We ran r2SCAN meta-GGA on OsCd3Na3O8 in R-3m, rhombohedral and found that its Os-projected spin moment magnitude from a calculation with spin-orbit coupling is 0.44 μ_B and its total spin magnetic moment with spin-orbit coupling is 0.93 μB per formula unit. We ran HSE06 hybrid DFT on a neutral O vacancy (VO) in a sheet of ScOBr (24-atom cell) and found that its calculated maximum gap around the Fermi energy is 2.359 eV and its calculated HOMO-LUMO gap is 2.170 eV.